- rhombohedral CaGeF₆ in R-3: r²SCAN r²SCAN energy gap without spin-orbit interaction 7.48 eV
- Rb6SiH3I5 in P3m1: r2SCAN+rVV10 mean atomic volume 39.1 Å3/atom
- monoclinic gallium(III) oxide, F–Li complex (F(O)–Li(Ga)): PBE0 (+1/+2) charge transition level above the VBM 0.69 eV, (0/+1) charge transition level above the VBM 1.44 eV, (−1/0) charge transition level above the VBM 1.73 eV
- CsBa5Ta4Nb2O18 in Pmmm: r²SCAN heat of formation -3.08 eV atom⁻¹
- C6H4BrNO in P21: LDA calculated electronic band gap 0.68 eV
- Co2AlGaGe2 in P21/c, 2 + 2 superlattice: PBEsol heat of formation -0.31 eV atom⁻¹
- P63/mmc Pt2Si3(0001) on C2/m Ni3Sn4(100), fit 4: r2SCAN+rVV10 minimum interfacial distance 2.20 Å, ΔΦ (Pt₂Si₃ relative to Ni₃Sn₄) 0.169 eV
- Cu2GaBSe4 in I-4, electrons: HSE06 + SOC max. power factor/τ (T = 300 K) 4.0 ×10¹⁰ W/(m K² s), max. power factor/τ (T = 600 K) 16 ×10¹⁰ W/(m K² s), max. power factor/τ (T = 900 K) 34 ×10¹⁰ W/(m K² s)
- monoclinic La₂Rh₂Ag in P2/m, +1.2% isotropic strain within the (001) plane: PET-MAD-S 1.6 (machine-learned potential) lowest optical-branch frequency at the BZ center (negative for an imaginary mode) 50.99 1/cm
- SrBiO₃(10-1) (P2₁/c) with a Sn(110) (I4₁/amd) overlayer: r2SCAN+rVV10 minimum interfacial distance 1.99 Å, interface dipole (ID) 0.592 eV
- trigonal Ba₆PtZn in P-31c: r²SCAN Ba-site V_zz -7.23 ×10²¹ V/m², abs(C_Q) for Ba 41.2 MHz, highest-frequency Ba NQR line 20.8 MHz, Zn-site V_zz 0.61 ×10²¹ V/m², Zn-site field-gradient asymmetry parameter 0.00
- Li6SnGe in P4/mmm: PBEsol mean atomic volume 15.9 Å3/atom